La5Cu4GaAl15 [I4mm]; r2SCAN meta-GGA; energy above the convex hull 0.0 meV/atom; cohesive energy 4.19 eV/atom; total density of states (TDOS) at EF 0.22 per eV per atom; bare electronic specific heat coefficient γ 13.0 mJ/(mol K²); calculated density 4.78 g/cm³
TlVO3 [Pbcm]; r2SCAN meta-GGA; S_vib(50 K) 36.0 J/(mol K); S_vib(100 K) 70.5 J/(mol K); S_vib(200 K) 121.0 J/(mol K); S_vib(298 K) 157.5 J/(mol K); S_vib(600 K) 232.0 J/(mol K); S_vib(1000 K) 292.0 J/(mol K)